DFT results

formula & space group & case & theory & computed absorption onset offset E_onset − E_g [eV] & n(193 nm) & birefringence at 193 nm \\
\hline
BiCrO3 & C2/c & gap: HSE06, wavelength: 193, thickness: 500 & an independent-particle absorption spectrum (r2SCAN+U, shifted to HSE06's gap) & 0.59 & 3.03 & 0.246 \\